First-principles data

LDA run on chalcopyrite silver aluminium selenide in No. 122 finished: cell volume V = 373.4 Å³, number of atoms in the cell = 16, volume per atom = 23.34 Å³
r2SCAN+rVV10 run on alpha-tetraselenium tetranitride finished: cell volume V (Z = 4) = 579.5 Å³, volume per atom = 18.11 Å³
r2SCAN+rVV10 run on HgNiS2 in P21/c finished: cell volume V (8 atoms) = 147.4 Å³, volume per atom = 18.43 Å³
r2SCAN+rVV10 run on monoclinic Pb₃As₂O₈ in No. 12 finished: cell volume V = 382.0 Å³, number of formula units Z = 2
PBEsol run on orthorhombic Ga₁₂Sn₃Sb₆Te₂S in No. 42 finished: cell volume V (Z = 4) = 2715 Å³, volume per atom = 28.29 Å³
r2SCAN run on monoclinic Fe₂Ni₃ in No. 12 finished: cell volume V = 110.8 Å³, number of formula units Z = 2, volume per atom = 11.08 Å³
optB88-vdW run on tetragonal Ag₂Cu₃Zn in No. 123 finished: cell volume V (6 atoms) = 88.08 Å³, volume per atom = 14.68 Å³
PBEsol run on cubic TiAgZn₂ in No. 225 finished: cell volume V (Z = 4) = 237.8 Å³
rev-vdW-DF2 run on orthorhombic RhSBr in No. 59 finished: cell volume V (Z = 2) = 131.1 Å³
PBE+D3 run on InB3P2Sb2 in Pm finished: cell volume V = 142.8 Å³, number of formula units Z = 1
r2SCAN run on trigonal ScInSe₂O₈ in No. 164 finished: cell volume V (12 atoms) = 205.6 Å³
r2SCAN run on tetragonal Hf₅Te₄ in No. 87 finished: cell volume V (Z = 2) = 435.6 Å³